First-principles data

| Compound | Symmetry | Functional | Result |
|---|---|---|---|
| Gd3ScO6 | R-3 | r²SCAN | mean Gd Bader volume 15.2 Å3; mean Sc Bader volume 8.5 Å3; mean O Bader volume 15.4 Å3 |
| K2PaTeO6 | P4mm | r²SCAN | mean K Bader volume 17.8 Å3; mean Pa Bader volume 15.4 Å3; mean Te Bader volume 11.6 Å3; mean O Bader volume 15.0 Å3 |
| LaRh2O6 | #162 | r²SCAN | mean La Bader volume 19.2 Å3; mean Rh Bader volume 10.5 Å3; mean O Bader volume 13.3 Å3 |
| La4AuSe2S | P2/m | r2SCAN+rVV10 | mean La Bader volume 23.2 Å3; mean Au Bader volume 36.2 Å3; mean Se Bader volume 32.7 Å3; mean S Bader volume 29.2 Å3 |
| C9H6O2 | #2 | r2SCAN+rVV10 | mean C Bader volume 11.0 Å3; mean H Bader volume 5.3 Å3; mean O Bader volume 17.1 Å3 |
| Ba4BiTe3 | #221 | r2SCAN+rVV10 | mean Ba Bader volume 30.2 Å3; mean Bi Bader volume 58.2 Å3; mean Te Bader volume 56.8 Å3 |
| Nb2Cr4Ga3C3 | #15 | r²SCAN | mean Nb Bader volume 13.4 Å3; mean Cr Bader volume 9.7 Å3; mean Ga Bader volume 16.7 Å3; mean C Bader volume 10.1 Å3 |
| CaMgSc4O8 | #160 | r²SCAN | mean Ca Bader volume 10.6 Å3; mean Mg Bader volume 5.7 Å3; mean Sc Bader volume 8.8 Å3; mean O Bader volume 15.5 Å3 |
| Y6MgIn3 | #11 | r²SCAN | mean Y Bader volume 21.7 Å3; mean Mg Bader volume 30.1 Å3; mean In Bader volume 39.9 Å3 |
| Pb2MgFeO6 | #146 | r2SCAN+U | mean Pb Bader volume 15.8 Å3; mean Mg Bader volume 4.8 Å3; mean Fe Bader volume 7.8 Å3; mean O Bader volume 13.2 Å3 |
| Zr4TiBi | #15 | r²SCAN | mean Zr Bader volume 21.7 Å3; mean Ti Bader volume 18.9 Å3; mean Bi Bader volume 32.9 Å3 |
| La2AgAu3Si4 | #115 | r²SCAN | mean La Bader volume 21.5 Å3; mean Ag Bader volume 19.2 Å3; mean Au Bader volume 23.9 Å3; mean Si Bader volume 15.9 Å3 |
| Ca2Ni7InP3 | I-4m2 | r²SCAN | mean Ca Bader volume 12.0 Å3; mean Ni Bader volume 13.3 Å3; mean In Bader volume 14.9 Å3; mean P Bader volume 17.7 Å3 |
| Y2RhCu | #38 | r²SCAN | mean Y Bader volume 16.6 Å3; mean Rh Bader volume 28.8 Å3; mean Cu Bader volume 23.3 Å3 |
| ZrPdPtAl | #216 | r²SCAN | mean Zr Bader volume 12.4 Å3; mean Pd Bader volume 19.9 Å3; mean Pt Bader volume 25.2 Å3; mean Al Bader volume 8.9 Å3 |
| Mg5AgIn6 | #71 | r²SCAN | mean Mg Bader volume 7.9 Å3; mean Ag Bader volume 25.1 Å3; mean In Bader volume 33.7 Å3 |